First-principles data

* AuPt8Ca3 (R3m): DFT (r2SCAN) orbital-resolved DOS at EF for Ca 3d (eV⁻¹ per Ca atom) 0.27, orbital-resolved DOS at EF for Pt 5d (eV⁻¹ per Pt atom) 0.60, orbital-resolved DOS at EF for Au 5d (eV⁻¹ per Au atom) 0.063
* Pd2As (Cmc21): DFT (r2SCAN) orbital-resolved DOS at EF for Pd 4d (eV⁻¹ per Pd atom) 0.20, orbital-resolved DOS at EF for As 4s (eV⁻¹ per As atom) 0.055, orbital-resolved DOS at EF for As 4p (eV⁻¹ per As atom) 0.32
* TlHgY (P-3m1): DFT (r2SCAN) orbital-resolved DOS at EF for Y 4d (eV⁻¹ per Y atom) 0.32, orbital-resolved DOS at EF for Hg 5d (eV⁻¹ per Hg atom) 0.010, orbital-resolved DOS at EF for Tl 6s (eV⁻¹ per Tl atom) 0.020, orbital-resolved DOS at EF for Tl 6p (eV⁻¹ per Tl atom) 0.10
* CrLa2C2 (C2/m): DFT (r2SCAN) orbital-resolved DOS at EF for La 5d (eV⁻¹ per La atom) 0.42, orbital-resolved DOS at EF for La 4f (eV⁻¹ per La atom) 0.042, orbital-resolved DOS at EF for Cr 3d (eV⁻¹ per Cr atom) 0.55, orbital-resolved DOS at EF for C 2p (eV⁻¹ per C atom) 0.086
* CuPdHfSi2 (I-4m2): DFT (r2SCAN) orbital-resolved DOS at EF for Hf 5d (eV⁻¹ per Hf atom) 0.65, orbital-resolved DOS at EF for Pd 4d (eV⁻¹ per Pd atom) 0.14, orbital-resolved DOS at EF for Cu 3d (eV⁻¹ per Cu atom) 0.069, orbital-resolved DOS at EF for Si 3p (eV⁻¹ per Si atom) 0.14
* Sr8InGa2 (Imm2): DFT (r2SCAN) orbital-resolved DOS at EF for Sr 4d (eV⁻¹ per Sr atom) 0.33, orbital-resolved DOS at EF for In 5s (eV⁻¹ per In atom) 0.009, orbital-resolved DOS at EF for In 5p (eV⁻¹ per In atom) 0.17, orbital-resolved DOS at EF for Ga 4s (eV⁻¹ per Ga atom) 0.010, orbital-resolved DOS at EF for Ga 4p (eV⁻¹ per Ga atom) 0.26
* AlPrSi2 (P-3m1): DFT (r2SCAN) orbital-resolved DOS at EF for Pr 5d (eV⁻¹ per Pr atom) 0.36, orbital-resolved DOS at EF for Al 3p (eV⁻¹ per Al atom) 0.10, orbital-resolved DOS at EF for Si 3p (eV⁻¹ per Si atom) 0.14
* ZnCuPd2 (P4/mmm): DFT (r2SCAN) orbital-resolved DOS at EF for Pd 4d (eV⁻¹ per Pd atom) 0.092, orbital-resolved DOS at EF for Cu 3d (eV⁻¹ per Cu atom) 0.11, orbital-resolved DOS at EF for Zn 3d (eV⁻¹ per Zn atom) 0.005
* AlZnPd4 (Pnma): DFT (r2SCAN) orbital-resolved DOS at EF for Pd 4d (eV⁻¹ per Pd atom) 0.26, orbital-resolved DOS at EF for Zn 3d (eV⁻¹ per Zn atom) 0.009, orbital-resolved DOS at EF for Al 3p (eV⁻¹ per Al atom) 0.32
* Ga3Mg9Ba (C2/m): DFT (r2SCAN) orbital-resolved DOS at EF for Ba 5d (eV⁻¹ per Ba atom) 0.76, orbital-resolved DOS at EF for Ga 4s (eV⁻¹ per Ga atom) 0.062, orbital-resolved DOS at EF for Ga 4p (eV⁻¹ per Ga atom) 0.39
* Al4RhEuSi2 (P4/mmm): DFT (r2SCAN) orbital-resolved DOS at EF for Eu 5d (eV⁻¹ per Eu atom) 0.22, orbital-resolved DOS at EF for Eu 4f (eV⁻¹ per Eu atom) 0.37, orbital-resolved DOS at EF for Rh 4d (eV⁻¹ per Rh atom) 0.12, orbital-resolved DOS at EF for Al 3p (eV⁻¹ per Al atom) 0.21, orbital-resolved DOS at EF for Si 3p (eV⁻¹ per Si atom) 0.17
* YPtP (P63/mmc): DFT (r2SCAN) orbital-resolved DOS at EF for Y 4d (eV⁻¹ per Y atom) 0.77, orbital-resolved DOS at EF for Pt 5d (eV⁻¹ per Pt atom) 0.14, orbital-resolved DOS at EF for P 3p (eV⁻¹ per P atom) 0.13
* ZrAsP (P4/nmm): DFT (r2SCAN) orbital-resolved DOS at EF for Zr 4d (eV⁻¹ per Zr atom) 0.35, orbital-resolved DOS at EF for As 4s (eV⁻¹ per As atom) 0.025, orbital-resolved DOS at EF for As 4p (eV⁻¹ per As atom) 0.36, orbital-resolved DOS at EF for P 3p (eV⁻¹ per P atom) 0.21
* CuRu4Zr5 (P4/mmm): DFT (r2SCAN) orbital-resolved DOS at EF for Zr 4d (eV⁻¹ per Zr atom) 0.47, orbital-resolved DOS at EF for Ru 4d (eV⁻¹ per Ru atom) 0.20, orbital-resolved DOS at EF for Cu 3d (eV⁻¹ per Cu atom) 0.17
* RuHfSi (P-62m): DFT (r2SCAN) orbital-resolved DOS at EF for Hf 5d (eV⁻¹ per Hf atom) 0.41, orbital-resolved DOS at EF for Ru 4d (eV⁻¹ per Ru atom) 0.47, orbital-resolved DOS at EF for Si 3p (eV⁻¹ per Si atom) 0.19
* MnPdPt2 (P4/mmm): DFT (r2SCAN) orbital-resolved DOS at EF for Mn 3d (eV⁻¹ per Mn atom) 0.26, orbital-resolved DOS at EF for Pd 4d (eV⁻¹ per Pd atom) 0.78, orbital-resolved DOS at EF for Pt 5d (eV⁻¹ per Pt atom) 0.80
* Ti6Al2O (Fm-3m): DFT (r2SCAN) orbital-resolved DOS at EF for Ti 3d (eV⁻¹ per Ti atom) 0.17, orbital-resolved DOS at EF for Al 3p (eV⁻¹ per Al atom) 0.006, orbital-resolved DOS at EF for O 2p (eV⁻¹ per O atom) 0.006
* Bi4La5Se (Immm): r²SCAN+rVV10 orbital-resolved DOS at EF for La 5d (eV⁻¹ per La atom) 0.44, orbital-resolved DOS at EF for La 4f (eV⁻¹ per La atom) 0.068, orbital-resolved DOS at EF for Bi 6s (eV⁻¹ per Bi atom) 0.002, orbital-resolved DOS at EF for Bi 6p (eV⁻¹ per Bi atom) 0.086, orbital-resolved DOS at EF for Se 4p (eV⁻¹ per Se atom) 0.030
* ordered SrAg3In0.5Ga0.5 (C2/m): DFT (r2SCAN) orbital-resolved DOS at EF for Sr 4d (eV⁻¹ per Sr atom) 0.39, orbital-resolved DOS at EF for Ag 4d (eV⁻¹ per Ag atom) 0.036, orbital-resolved DOS at EF for In 5s (eV⁻¹ per In atom) 0.041, orbital-resolved DOS at EF for In 5p (eV⁻¹ per In atom) 0.61, orbital-resolved DOS at EF for Ga 4s (eV⁻¹ per Ga atom) 0.048, orbital-resolved DOS at EF for Ga 4p (eV⁻¹ per Ga atom) 0.57
* Al5Si (Cmmm): DFT (r2SCAN) orbital-resolved DOS at EF for Al 3p (eV⁻¹ per Al atom) 0.23, orbital-resolved DOS at EF for Si 3p (eV⁻¹ per Si atom) 0.25
* Ba2Pt7In12 (P-6): DFT (r2SCAN) orbital-resolved DOS at EF for Ba 5d (eV⁻¹ per Ba atom) 0.34, orbital-resolved DOS at EF for Pt 5d (eV⁻¹ per Pt atom) 0.20, orbital-resolved DOS at EF for In 5s (eV⁻¹ per In atom) 0.052, orbital-resolved DOS at EF for In 5p (eV⁻¹ per In atom) 0.33
* Rh2Nb4Ta5 (C2/m): DFT (r2SCAN) orbital-resolved DOS at EF for Ta 5d (eV⁻¹ per Ta atom) 0.50, orbital-resolved DOS at EF for Nb 4d (eV⁻¹ per Nb atom) 0.53, orbital-resolved DOS at EF for Rh 4d (eV⁻¹ per Rh atom) 0.33
* AlRhLa3 (C2/m): DFT (r2SCAN) orbital-resolved DOS at EF for La 5d (eV⁻¹ per La atom) 0.80, orbital-resolved DOS at EF for La 4f (eV⁻¹ per La atom) 0.098, orbital-resolved DOS at EF for Rh 4d (eV⁻¹ per Rh atom) 0.20, orbital-resolved DOS at EF for Al 3p (eV⁻¹ per Al atom) 0.38
* ThIr2Zn2 (P4/mmm): DFT (r2SCAN) orbital-resolved DOS at EF for Th 6d (eV⁻¹ per Th atom) 0.48, orbital-resolved DOS at EF for Th 5f (eV⁻¹ per Th atom) 0.14, orbital-resolved DOS at EF for Ir 5d (eV⁻¹ per Ir atom) 0.34, orbital-resolved DOS at EF for Zn 3d (eV⁻¹ per Zn atom) 0.008